Calculated properties

Ca3ZnAl3 (C2/m)
functional: r²SCAN
plasma frequency: 3.17 eV
rms Fermi velocity: 4.29 ×10⁵ m/s
resistivity times mean free path: 22.3 ×10⁻¹⁶ Ω m²
lowest plasma frequency: 2.38 eV
highest plasma frequency: 4.00 eV
resistivity times mean free path along best axis: 14.4 ×10⁻¹⁶ Ω m²

CdHg3MgSe5 (#44), under 4.5 GPa pressure
functional: r²SCAN
onset of strong absorption (10 per μm): 2.145 eV
reflectance at 589 nm: 26.18 %
refractive index at 589 nm: 3.023
extinction coefficient at 193 nm: 1.638

NaNpO2(CO3) (#31)
functional: r2SCAN+U
mean Bader charge (Na): 0.90 e
mean Bader charge (Np): 2.69 e
mean Bader charge (C): 2.38 e
mean Bader charge (O): -1.19 e

Ba2CdNpO6 (P21/c)
functional: r2SCAN+U
nearest neighbours (Np–O): 2.06 Å
nearest neighbours (Cd–O): 2.29 Å
nearest neighbours (Ba–O): 2.71 Å